Calculated properties

Task: estimate the r2SCAN+rVV10 result for Ba2 Cu1 Rh1 Sb2 (P-6m2, No. 187).
Answer: wavelength of the reflectance dip 560 nm and dip reflectance 36 %

Q: What does r2SCAN give for La4Ir3 (R-3m)?
A: The wavelength of the reflectance dip is 570 nm and the dip reflectance is 46 %.

Task: estimate the r2SCAN+U result for CuMn2O4 (I41/amd).
Answer: wavelength of the reflectance dip 490 nm and dip reflectance 9 %

Q: What does r2SCAN give for Hf4PdGa (I422)?
A: The wavelength of the reflectance dip is 450 nm and the dip reflectance is 46 %.

Task: estimate the r2SCAN result for Al2 Ga5 (C2/c, No. 15).
Answer: wavelength of the reflectance dip 650 nm and dip reflectance 82 %

Q: What does r2SCAN give for C1 Si1 Ta2 (P6_3/mmc, No. 194)?
A: The wavelength of the reflectance dip is 730 nm and the dip reflectance is 52 %.

Q: What does r2SCAN give for B1 Hf1 Ni1 Ru2 (P4/mmm, No. 123)?
A: The wavelength of the reflectance dip is 430 nm and the dip reflectance is 48 %.

Q: What does r2SCAN give for Ge2 Mg1 Zr2 (P4/mbm, No. 127)?
A: The wavelength of the reflectance dip is 410 nm and the dip reflectance is 45 %.

Q: What does r2SCAN+rVV10 give for As3 Ge2 Te1 Y6 (C2/m, No. 12)?
A: The wavelength of the reflectance dip is 550 nm and the dip reflectance is 31 %.

Task: estimate the r2SCAN result for In1 Pb1 Rh3 S2 (R-3m, No. 166).
Answer: wavelength of the reflectance dip 450 nm and dip reflectance 37 %

Q: What does r2SCAN give for La5AuGa4Al15 (I4mm)?
A: The wavelength of the reflectance dip is 470 nm and the dip reflectance is 56 %.

Q: What does r2SCAN give for B6 In1 La4 Ni2 (R-3m, No. 166)?
A: The wavelength of the reflectance dip is 690 nm and the dip reflectance is 48 %.